DFT results

C18H17BrOTi (space group P-1) by r2SCAN+rVV10 → cell volume V (76 atoms) 741.8 Å³
LaRhSn (space group P-62m, #189) by SevenNet-l3i5 (machine-learned potential) → unit cell volume 210.0 Å³, number of atoms in the cell 9